DFT results

rhombohedral PtSnO3 in R-3, temperature: 300, mass of: Pt, mass: 72.6; Boltzmann equation in r2SCAN+rVV10, with Pt's mass set to 72.6; off-diagonal share of the phonon thermal conductivity at 300 K from r2SCAN Boltzmann transport with one atomic species assigned a different mass: 1.00 %; relative weight of four-phonon processes in the scattering of heat-conducting phonons at 300 K after changing the mass of one atomic species (r2SCAN Boltzmann transport): 3.0 %; mean free path above which phonons carry half of the heat at 300 K (Boltzmann transport equation, r²SCAN, altered mass for one element): 152.8 nm; r2SCAN phonon thermal conductivity in the a direction at 300 K from Boltzmann transport theory with one element's mass artificially altered: 30.17 W/mK; r2SCAN lattice thermal conductivity κ_lat in the b direction at 300 K from the Boltzmann transport equation with one element's mass altered: 30.17 W/mK; lattice thermal conductivity along the c axis at 300 K (BTE, r2SCAN, one element's mass modified): 3.27 W/mK